Calculated properties

PBEsol run on VFeF6 [R-3], +2% biaxial strain in the (0001) plane, other dimensions held finished: wavenumber of the lowest-lying optical phonon at the Brillouin zone centre (negative if imaginary) = 30.27 cm-1
Stillinger-Weber (force field) run on HgZn₃SeTe₃ [Amm2] finished: wavenumber of the lowest-lying optical phonon at the Brillouin zone centre (negative if imaginary) = 54.43 cm-1
SevenNet-0 (machine-learned potential) run on SrO₆Br₂ [C2/c] finished: wavenumber of the lowest-lying optical phonon at the Brillouin zone centre (negative if imaginary) = 29.64 cm-1
r2SCAN run on In₂Ga₃As₄Sb [R3m], +1% biaxial strain in the (0001) plane finished: wavenumber of the lowest-lying optical phonon at the Brillouin zone centre (negative if imaginary) = 31.11 cm-1
HSE06 run on CdAl₂Te₂Se₂ [C2] finished: wavenumber of the lowest-lying optical phonon at the Brillouin zone centre (negative if imaginary) = 54.00 cm-1
r2SCAN+D3(BJ) run on tungsten hafnium molybdenum sulfide WHfMo₂S₈ [P6̄m2], on the lattice of WTiMo2S8 finished: wavenumber of the lowest-lying optical phonon at the Brillouin zone centre (negative if imaginary) = 17.41 cm-1
PET-MAD-S 1.6 (machine-learned potential) run on intermetallic MgYIr₄ [F4̄3m] finished: wavenumber of the lowest-lying optical phonon at the Brillouin zone centre (negative if imaginary) = 46.42 cm-1
PET-OMat-S (machine-learned potential) run on chalcopyrite AgAlSe2 [I-42d], +1% uniaxial strain along [001] finished: wavenumber of the lowest-lying optical phonon at the Brillouin zone centre (negative if imaginary) = 27.60 cm-1
PBEsol run on Sc₂PBi [P6₃/mmc] finished: wavenumber of the lowest-lying optical phonon at the Brillouin zone centre (negative if imaginary) = 51.72 cm-1
PET-OMAD-S+D3(BJ) (machine-learned potential) run on In2GaTeSe2 [P3m1], +1.6% uniaxial strain along [11-20] finished: wavenumber of the lowest-lying optical phonon at the Brillouin zone centre (negative if imaginary) = 12.02 cm-1
PET-MAD-S 1.6+D3(BJ) (machine-learned potential) run on Rn [P6₃/mmc], at 3 GPa finished: wavenumber of the lowest-lying optical phonon at the Brillouin zone centre (negative if imaginary) = 32.79 cm-1
MACE-MPA-0 (machine-learned potential) run on intermetallic IrPdAl₄ [C2/m] finished: wavenumber of the lowest-lying optical phonon at the Brillouin zone centre (negative if imaginary) = 59.48 cm-1
LDA run on AsCl₃ (butter of arsenic) [R3̄], at 2 GPa (remark: doubtful: it relaxed to a cell whose proportions differ from the given one's by over 8%) finished: wavenumber of the lowest-lying optical phonon at the Brillouin zone centre (negative if imaginary) = 63.45 cm-1
MACE-MPA-0+D3(BJ) (machine-learned potential) run on Cs2HfSe3 [Cmcm] finished: wavenumber of the lowest-lying optical phonon at the Brillouin zone centre (negative if imaginary) = 27.71 cm-1
r2SCAN run on GaAl₂BN₄ [I4̄2m], at 9 GPa finished: wavenumber of the lowest-lying optical phonon at the Brillouin zone centre (negative if imaginary) = 276.3 cm-1, lattice thermal conductivity (κ_xx + κ_yy + κ_zz)/3 at room temperature = 97.72 W/m-K, basal-plane (⊥ c) lattice thermal conductivity at room temperature = 104.4 W/m-K, isotropic average of the lattice thermal conductivity tensor at room temperature in the absence of isotopic disorder = 103.1 W/m-K
PBEsol run on yttrium tantalum arsenide YTaAs [I4/mmm], +2.25% biaxial strain in the (001) plane, other dimensions held finished: wavenumber of the lowest-lying optical phonon at the Brillouin zone centre (negative if imaginary) = 115.3 cm-1